{"compound": "hexagonal Cs2Mo3O9(TeO3)", "space_group": "P63", "method": "DFT-r2SCAN", "conduction-band density-of-states effective mass [mₑ]": 6.4, "NC (300 K) [per cm³]": 4e+20, "energy difference between the first and second conduction bands [eV]": 0.00, "effective hole mass [mₑ]": 15, "hole DOS effective mass [mₑ]": 11, "effective density of states in the valence band at room temperature [per cm³]": 9.1e+20}
{"compound": "tetragonal SrBiS2F (112)", "space_group": "P4/nmm", "system": "terminated by S (out of SrS), with Bi, half a layer of F, S, Sr (out of SrS) and SrS beneath, from the bulk band edges", "method": "DFT-HSE06", "conduction band minimum below the vacuum level [eV]": 4.2}
{"compound": "AgSb2", "space_group": "P-3m1", "method": "r2SCAN+rVV10", "dNN(Ag–Sb) [Å]": 2.91}
{"compound": "tetragonal CaAgZnSi2", "space_group": "I-4m2", "system": "biaxially strained by +3% in the (001) plane", "method": "DFT-HSE06", "remark": "doubtful", "strain energy per atom [meV per atom]": 14.84}